Calculated properties

rVV10 predicts that CuGaSb in I4mm has a DOS near EF (about ±0.2 eV) of 0.415 states/eV per atom and an average Fermi velocity of 8.254 10⁵ m/s.